## SrP3 in C2/m
r2SCAN+SOC results
remark: The undoped crystal's own electrons and holes change the coefficient by 10 μV/K or more up to 10¹⁸ per cm³ at 600 K and up to 10¹⁹ at 900 K, and the second set's often at heavier doping and lower temperature too. Those values, of which some even have their sign reversed, hang on the gap, and on giving electrons and holes the same relaxation time. r2SCAN usually makes a gap too narrow. HSE06 gives these bands a gap of 0.96 eV
Seebeck coefficient along the maximum-conductivity direction at zero doping and T = 300 K: -15 uV/K
Seebeck coefficient along the maximum-conductivity direction at zero doping and T = 600 K: 16 uV/K
Seebeck coefficient along the maximum-conductivity direction at zero doping and T = 900 K: 12 uV/K
intrinsic Seebeck coefficient along the second most conductive axis at 300 K: -420 uV/K
intrinsic Seebeck coefficient along the second most conductive axis at 600 K: -296 uV/K
intrinsic Seebeck coefficient along the second most conductive axis at 900 K: -333 uV/K

## Ag2CO3 in P21/m
r2SCAN+rVV10 results
remark: doubtful: it includes the strain energy of another functional's geometry
ΔH_f: -0.89 eV atom⁻¹
observed: formation enthalpy -119.5 kcal/mol (298 K)

## Mg2.833Sn0.167N2 in #206, random-alloy phase
HSE results
remark: The cell didn't keep the structure that is given, since the atoms of one kind of site moved 0.27 Å together, so its values are those of a distorted form
theoretical band gap with SOC: 1.20 eV

## ZnNbPt2 in #123
HSE results
C33: 289.7 GPa
C44: 123.9 GPa
Hill-averaged Poisson ratio: 0.294
longitudinal wave speed c_L in a polycrystal: 4.818 km/s
transverse elastic wave velocity in the polycrystal: 2.604 km/s
θ_D from elastic constants: 349.9 K

## Sr2RhSi in #38
r²SCAN results
ΔH_f: -0.55 eV atom⁻¹

## fcc Ru
AM05 results
DOS within ~0.4 eV of E_F: 1.110 states/eV per atom

## Sc2CSb in #194, with the lattice vectors of Ti2CSb
CHGNet 0.3.0 (machine-learned potential) results
lowest optical phonon frequency at Γ (imaginary shown as negative): 57.29 cm^-1

## ScRh2PdB in #123
r²SCAN results
number of electrons in occupied 3d states per Sc atom: 1.6
band center ε_3d − E_F of occupied Sc states: -2.86 eV
number of electrons in occupied 4d states per Rh atom: 8.4
band center ε_4d − E_F of occupied Rh states: -2.88 eV
number of electrons in occupied 4d states per Pd atom: 9.2
band center ε_4d − E_F of occupied Pd states: -4.03 eV